Simulation summary

When CrMoSi4C6 in P3m1 is calculated with MACE-MPA-0 (machine-learned potential), the unit cell volume is 131.9 Å³ and the number of formula units Z is 1. When Ta₄C₃ in R3̄m is calculated with r2SCAN meta-GGA, the unit cell volume (hexagonal axes, 42 atoms) is 515.3 Å³. When Ti₄Hg₂N in Fd3̄m is calculated with DFT (PBEsol), the unit cell volume (112 atoms) is 1708 Å³. We ran r2SCAN meta-GGA on Ga₂AlBN₄ in Pm and found that its unit cell volume (8 atoms) is 77.30 Å³.